formula, symmetry, functional, absorption cross section per unit volume of a small sphere in water from 400 to 700 nm [μm²/μm³], absorption cross section per unit volume of a small sphere in water from 700 to 1350 nm [μm²/μm³]
SrRhAg, "Imma, no. 74", r2SCAN, 20, 5.0
CoTeS, "P3m1, no. 156", r²SCAN+rVV10, 17, 6.9
Sr3Ca4Sn3N2, "Cmmm, no. 65", r2SCAN, 12, 3.3
Ba2MgAu4In3, "P-4m2, no. 115", r2SCAN, 25, 5.2
Zr2Ir12Si7, "P-3, no. 147", r2SCAN, 11, 3.4
SrIr2Sn2, "P4/nmm, no. 129", r2SCAN, 24, 5.2
Ti3Mn, "Immm, no. 71", r2SCAN, 9.0, 4.1
Ba4Pt2Ga3, "C2/m, no. 12", r2SCAN, 26, 6.6